DFT results

According to PET-OMat-S (machine-learned potential), Ta3Nb3AsP5 (Cm) has a unit-cell volume of 391.4 Å³ and a number of atoms in the cell of 24. According to GGA-PBEsol, In2MnZr2Se6 (C2/m) has a unit-cell volume (22 atoms) of 553.8 Å³. According to PET-OMAD-S (machine-learned potential), CSi7 (Pm) has a unit-cell volume of 137.2 Å³ and a number of atoms in the cell of 8. According to GGA-PBEsol, Pb7O4(BO3)Br3 (C2/c) has a unit-cell volume (Z = 8) of 3034 Å³.